Calculated properties

r²SCAN+rVV10 run on SbAsP2 (#8) finished: 5s-projected electron count per Sb site in the occupied bands = 1.8, barycentre of the filled part of the Sb 5s band referenced to the valence band edge Ev = -9.14 eV, 5p-projected electron count per Sb site in the occupied bands = 2.9, barycentre of the filled part of the Sb 5p band referenced to the valence band edge Ev = -3.91 eV, 4s-projected electron count per As site in the occupied bands = 1.8, barycentre of the filled part of the As 4s band referenced to the valence band edge Ev = -10.96 eV
r2SCAN meta-GGA run on Ca2Rh2As (#15) finished: 4d-projected electron count per Rh site in the occupied bands = 8.7, barycentre of the filled part of the Rh 4d band referenced to the Fermi energy = -2.19 eV, 4s-projected electron count per As site in the occupied bands = 1.7, barycentre of the filled part of the As 4s band referenced to the Fermi energy = -11.76 eV, 4p-projected electron count per As site in the occupied bands = 3.8, barycentre of the filled part of the As 4p band referenced to the Fermi energy = -4.13 eV
r2SCAN meta-GGA run on Sc4IrCu2Al (#166) finished: 3d-projected electron count per Sc site in the occupied bands = 1.9, barycentre of the filled part of the Sc 3d band referenced to the Fermi energy = -2.16 eV, 5d-projected electron count per Ir site in the occupied bands = 8.1, barycentre of the filled part of the Ir 5d band referenced to the Fermi energy = -3.03 eV, 3d-projected electron count per Cu site in the occupied bands = 9.7, barycentre of the filled part of the Cu 3d band referenced to the Fermi energy = -3.24 eV
r²SCAN+rVV10 run on K2DySbTe4 (P2/m) finished: 3p-projected electron count per K site in the occupied bands = 6.0, barycentre of the filled part of the K 3p band referenced to the valence band edge Ev = -13.86 eV, 5d-projected electron count per Dy site in the occupied bands = 1.8, 5s-projected electron count per Sb site in the occupied bands = 2.0, barycentre of the filled part of the Sb 5s band referenced to the valence band edge Ev = -8.25 eV, 5p-projected electron count per Sb site in the occupied bands = 2.6
r²SCAN+U run on K2CoSi3O8 (#1) finished: 3p-projected electron count per K site in the occupied bands = 6.0, barycentre of the filled part of the K 3p band referenced to the valence band edge Ev = -12.68 eV, 3d-projected electron count per Co site in the occupied bands = 7.2, barycentre of the filled part of the Co 3d band referenced to the valence band edge Ev = -2.36 eV, 3p-projected electron count per Si site in the occupied bands = 0.9, barycentre of the filled part of the Si 3p band referenced to the valence band edge Ev = -5.78 eV
r2SCAN meta-GGA run on Au2SiBi (#166) finished: 6p-projected electron count per Bi site in the occupied bands = 3.1, barycentre of the filled part of the Bi 6p band referenced to the Fermi energy = -3.30 eV
r²SCAN+U run on Cr3B7O13Cl (F-43c) finished: 3d-projected electron count per Cr site in the occupied bands = 4.4, barycentre of the filled part of the Cr 3d band referenced to the valence band edge Ev = -1.38 eV, 2p-projected electron count per B site in the occupied bands = 1.1, barycentre of the filled part of the B 2p band referenced to the valence band edge Ev = -8.09 eV, 2p-projected electron count per O site in the occupied bands = 4.9, barycentre of the filled part of the O 2p band referenced to the valence band edge Ev = -5.95 eV
r2SCAN meta-GGA run on quartz-type BAsO4 (#152) finished: 2p-projected electron count per O site in the occupied bands = 4.9, barycentre of the filled part of the O 2p band referenced to the valence band edge Ev = -2.74 eV
r2SCAN meta-GGA run on Gd2Si2O7 (#92) finished: 5d-projected electron count per Gd site in the occupied bands = 1.1, barycentre of the filled part of the Gd 5d band referenced to the valence band edge Ev = -2.71 eV, 4f-projected electron count per Gd site in the occupied bands = 7.1, barycentre of the filled part of the Gd 4f band referenced to the valence band edge Ev = -1.95 eV, 3p-projected electron count per Si site in the occupied bands = 0.9, barycentre of the filled part of the Si 3p band referenced to the valence band edge Ev = -3.87 eV
r2SCAN meta-GGA run on NaCaTlSn (#216) finished: 6s-projected electron count per Tl site in the occupied bands = 1.8, barycentre of the filled part of the Tl 6s band referenced to the valence band edge Ev = -6.45 eV, 6p-projected electron count per Tl site in the occupied bands = 2.1, barycentre of the filled part of the Tl 6p band referenced to the valence band edge Ev = -1.84 eV, 5s-projected electron count per Sn site in the occupied bands = 1.6, barycentre of the filled part of the Sn 5s band referenced to the valence band edge Ev = -6.72 eV
r²SCAN+U run on RbK2Mn2F7 (#139) finished: 4p-projected electron count per Rb site in the occupied bands = 6.0, barycentre of the filled part of the Rb 4p band referenced to the valence band edge Ev = -9.66 eV, 3p-projected electron count per K site in the occupied bands = 6.0, barycentre of the filled part of the K 3p band referenced to the valence band edge Ev = -12.47 eV, 3d-projected electron count per Mn site in the occupied bands = 5.2, barycentre of the filled part of the Mn 3d band referenced to the valence band edge Ev = -1.65 eV
r2SCAN meta-GGA run on Sr2Cu2In3 (#12) finished: 3d-projected electron count per Cu site in the occupied bands = 9.8, barycentre of the filled part of the Cu 3d band referenced to the Fermi energy = -3.12 eV, 5s-projected electron count per In site in the occupied bands = 1.3, barycentre of the filled part of the In 5s band referenced to the Fermi energy = -5.60 eV, 5p-projected electron count per In site in the occupied bands = 2.7, barycentre of the filled part of the In 5p band referenced to the Fermi energy = -2.48 eV
r2SCAN meta-GGA run on RbTaSi3O9 (P-6c2) finished: 2p-projected electron count per O site in the occupied bands = 5.1, barycentre of the filled part of the O 2p band referenced to the valence band edge Ev = -2.73 eV
r²SCAN+rVV10 run on Sn(SCN)F (#62) finished: 5s-projected electron count per Sn site in the occupied bands = 1.8, barycentre of the filled part of the Sn 5s band referenced to the valence band edge Ev = -4.12 eV, 5p-projected electron count per Sn site in the occupied bands = 1.1, barycentre of the filled part of the Sn 5p band referenced to the valence band edge Ev = -4.10 eV, 2p-projected electron count per C site in the occupied bands = 2.1, barycentre of the filled part of the C 2p band referenced to the valence band edge Ev = -4.64 eV
r²SCAN+rVV10 run on Y6MnAs2 (#189) finished: 4p-projected electron count per As site in the occupied bands = 4.0, barycentre of the filled part of the As 4p band referenced to the Fermi energy = -3.43 eV
r2SCAN meta-GGA run on LaRu2B2 (#70) finished: 2p-projected electron count per B site in the occupied bands = 2.3, barycentre of the filled part of the B 2p band referenced to the Fermi energy = -3.12 eV
r2SCAN meta-GGA run on TiRhPdGe (I-4m2) finished: 4s-projected electron count per Ge site in the occupied bands = 1.4, barycentre of the filled part of the Ge 4s band referenced to the Fermi energy = -9.70 eV, 4p-projected electron count per Ge site in the occupied bands = 3.0, barycentre of the filled part of the Ge 4p band referenced to the Fermi energy = -4.15 eV
r2SCAN meta-GGA run on K2RhCl2F4 (#139) finished: 2p-projected electron count per F site in the occupied bands = 5.6, barycentre of the filled part of the F 2p band referenced to the valence band edge Ev = -3.80 eV
r2SCAN meta-GGA run on V2Rh9Pt (#123) finished: 3d-projected electron count per V site in the occupied bands = 3.7, barycentre of the filled part of the V 3d band referenced to the Fermi energy = -2.36 eV, 4d-projected electron count per Rh site in the occupied bands = 8.2, barycentre of the filled part of the Rh 4d band referenced to the Fermi energy = -3.08 eV, 5d-projected electron count per Pt site in the occupied bands = 8.9, barycentre of the filled part of the Pt 5d band referenced to the Fermi energy = -3.60 eV
r2SCAN meta-GGA run on Pd2Bi (#139) finished: 4d-projected electron count per Pd site in the occupied bands = 9.4, barycentre of the filled part of the Pd 4d band referenced to the Fermi energy = -2.62 eV, 6s-projected electron count per Bi site in the occupied bands = 1.8, barycentre of the filled part of the Bi 6s band referenced to the Fermi energy = -11.07 eV, 6p-projected electron count per Bi site in the occupied bands = 3.0, barycentre of the filled part of the Bi 6p band referenced to the Fermi energy = -3.90 eV
r2SCAN meta-GGA run on Ti5CuGa3 (P63/mcm) finished: 3d-projected electron count per Ti site in the occupied bands = 2.9, barycentre of the filled part of the Ti 3d band referenced to the Fermi energy = -1.34 eV, 3d-projected electron count per Cu site in the occupied bands = 9.7, barycentre of the filled part of the Cu 3d band referenced to the Fermi energy = -2.99 eV, 4s-projected electron count per Ga site in the occupied bands = 1.2, barycentre of the filled part of the Ga 4s band referenced to the Fermi energy = -6.63 eV
r2SCAN meta-GGA run on In5Ga2Sn2 (C2/m) finished: 4p-projected electron count per Ga site in the occupied bands = 2.2, barycentre of the filled part of the Ga 4p band referenced to the Fermi energy = -3.42 eV, 5s-projected electron count per Sn site in the occupied bands = 1.5, barycentre of the filled part of the Sn 5s band referenced to the Fermi energy = -6.61 eV, 5p-projected electron count per Sn site in the occupied bands = 2.4, barycentre of the filled part of the Sn 5p band referenced to the Fermi energy = -2.94 eV
r²SCAN+rVV10 run on Th4OsRhTe2 (#10) finished: 6d-projected electron count per Th site in the occupied bands = 2.6, barycentre of the filled part of the Th 6d band referenced to the Fermi energy = -2.75 eV, 5f-projected electron count per Th site in the occupied bands = 0.6, barycentre of the filled part of the Th 5f band referenced to the Fermi energy = -2.24 eV, 5d-projected electron count per Os site in the occupied bands = 7.0, barycentre of the filled part of the Os 5d band referenced to the Fermi energy = -2.53 eV
r2SCAN meta-GGA run on Sc5SiSe5 (#12) finished: 3d-projected electron count per Sc site in the occupied bands = 1.8, barycentre of the filled part of the Sc 3d band referenced to the Fermi energy = -3.28 eV, 3p-projected electron count per Si site in the occupied bands = 3.4, barycentre of the filled part of the Si 3p band referenced to the Fermi energy = -2.15 eV, 4p-projected electron count per Se site in the occupied bands = 4.7, barycentre of the filled part of the Se 4p band referenced to the Fermi energy = -4.02 eV